Formula  Symmetry  Functional  Result
Y2Ir3Ge4  Cmce  r2SCAN  mean Bader basin volume (Y) 14.6 Å³; mean Bader basin volume (Ir) 21.0 Å³; mean Bader basin volume (Ge) 16.1 Å³
BaAg2F8  I-4  r2SCAN  mean Bader basin volume (Ag) 15.1 Å³; mean Bader basin volume (Ba) 23.3 Å³; mean Bader basin volume (F) 14.6 Å³
CrRu3Ga2  P4/mmm  r2SCAN  mean Bader basin volume (Cr) 9.6 Å³; mean Bader basin volume (Ru) 16.3 Å³; mean Bader basin volume (Ga) 10.8 Å³
Ca3PdAl3Si2  P-62m  r2SCAN  mean Bader basin volume (Ca) 13.4 Å³; mean Bader basin volume (Pd) 31.7 Å³; mean Bader basin volume (Al) 14.1 Å³; mean Bader basin volume (Si) 33.2 Å³
Cs3IF2  Immm  r²SCAN+rVV10  mean Bader basin volume (Cs) 38.3 Å³; mean Bader basin volume (I) 62.2 Å³; mean Bader basin volume (F) 18.8 Å³
BaBiCoO4  P-1  r²SCAN+U  mean Bader basin volume (Ba) 26.4 Å³; mean Bader basin volume (Bi) 25.7 Å³; mean Bader basin volume (Co) 9.1 Å³; mean Bader basin volume (O) 16.6 Å³
ScNiRh2  P4/mmm  r2SCAN  mean Bader basin volume (Sc) 9.2 Å³; mean Bader basin volume (Ni) 12.6 Å³; mean Bader basin volume (Rh) 17.2 Å³
Hf2ZrCu6  P6/mmm  r2SCAN  mean Bader basin volume (Hf) 14.3 Å³; mean Bader basin volume (Zr) 14.3 Å³; mean Bader basin volume (Cu) 15.2 Å³